First-principles data

Co2AlO4 (space group Imma) by LAK (remark: not the ground state) -> net magnetic moment 6.96 μB per formula unit